Computed values

Q: What does PBE+D3(BJ) give for In2PBr [R3m]?
A: The cell volume V (hexagonal axes, Z = 3) is 385.9 Å³ and the volume per atom is 32.16 Å³.

Q: What does r²SCAN+SOC give for alpha-Ta2C?
A: The cell volume V is 41.36 Å³ and the number of atoms in the cell is 3.

Q: What does rMS-RPBEl give for FeAs3O7 [C2221] (remark: not the ground state; doubtful)?
A: The cell volume V is 509.2 Å³ and the number of atoms in the cell is 44.

Task: estimate the PET-MAD-S 1.6 (machine-learned potential) result for GeSi2N4 [I-42d].
Answer: cell volume V (28 atoms) 281.8 Å³

Task: estimate the DFT-PBEsol result for orthorhombic Sr2ZrTiO6 [No. 38].
Answer: cell volume V 262.9 Å³, number of formula units Z 2 and volume per atom 13.14 Å³

Task: estimate the DFT (r2SCAN) result for TaNO [C2/m].
Answer: cell volume V (Z = 8) 322.7 Å³ and volume per atom 13.44 Å³

Task: estimate the DFT (r2SCAN) result for orthorhombic Fe4Ni5Ge3 [No. 44].
Answer: cell volume V (Z = 2) 280.6 Å³ and volume per atom 11.69 Å³

Q: What does PET-OMAD-S (machine-learned potential) give for monoclinic GaAlBAs3 [No. 8]?
A: The cell volume V (12 atoms) is 232.7 Å³.

Q: What does r²SCAN+SOC give for trigonal GeSi5C6 [No. 156]?
A: The cell volume V (12 atoms) is 127.1 Å³.

Q: What does rVV10 give for A7 Sb?
A: The cell volume V (hexagonal axes, 6 atoms) is 198.8 Å³ and the volume per atom is 33.14 Å³.

Task: estimate the MS1 result for rhombohedral Li4CaN2 [No. 166].
Answer: cell volume V (hexagonal axes, 21 atoms) 253.5 Å³

Q: What does PET-OMAD-S (machine-learned potential) give for tetragonal In5Ga2Sb7 [No. 119]?
A: The cell volume V (Z = 2) is 918.3 Å³.

Task: estimate the DFT (r2SCAN) result for monoclinic HfTi2SiO8 [No. 12].
Answer: cell volume V 244.2 Å³ and number of atoms in the cell 24

Q: What does SevenNet-l3i5+D3(BJ) (machine-learned potential) give for tetragonal Sr2ScNbO6 [No. 123]?
A: The cell volume V (Z = 1) is 135.3 Å³ and the volume per atom is 13.53 Å³.

Task: estimate the DFT-PBE result for monoclinic Cd3ZnS2Se2 [No. 6].
Answer: cell volume V 210.3 Å³ and number of formula units Z 1

Task: estimate the PET-OMAD-S (machine-learned potential) result for rock-salt LiH.
Answer: cell volume V 62.40 Å³ and number of atoms in the cell 8